With HSE06 with spin–orbit coupling, we obtain for holes in InF3 in Pm-3m a peak thermoelectric power factor per relaxation time at 300 K of 32 ×10¹⁰ W/(m K² s), a peak thermoelectric power factor per relaxation time at 600 K of 56 ×10¹⁰ W/(m K² s) and a peak thermoelectric power factor per relaxation time at 900 K of 80 ×10¹⁰ W/(m K² s).